Simulation summary

Y₄As₃S in Cmmm was studied in PBEsol, where its unit-cell volume equals 367.1 Å³ and its number of formula units Z equals 2.

Within r2SCAN, the Zr-W-Mn compound ZrWMn₄ in F4̄3m is found to have a unit-cell volume (Z = 4) of 313.3 Å³.

Within SevenNet-l3i5 (machine-learned potential), GaNaOS in P3m1 is found to have a unit-cell volume of 71.04 Å³, a number of formula units Z of 1 and a volume per atom of 17.76 Å³.

Within r2SCAN+D4, NbSBr in R3m is found to have a unit-cell volume (hexagonal axes, 9 atoms) of 188.9 Å³ and a volume per atom of 20.99 Å³.

Within MACE-MPA-0 (machine-learned potential), the Ag-Cu-Sn compound Ag₂CuSn in Pmn2₁ is found to have a unit-cell volume of 142.3 Å³ and a number of atoms in the cell of 8.

Within r2SCAN+rVV10, ReZrS₂Te₂ in P3m1 is found to have a unit-cell volume of 143.5 Å³ and a number of atoms in the cell of 6.

Na₂SiO₃ in Cmc2₁ was studied in r2SCAN+D3, where its unit-cell volume equals 300.5 Å³ and its number of atoms in the cell equals 24.

Within r2SCAN, the lithium gadolinium copper arsenide LiGdCu₂As₂ in P3̄m1 is found to have a unit-cell volume (6 atoms) of 99.42 Å³.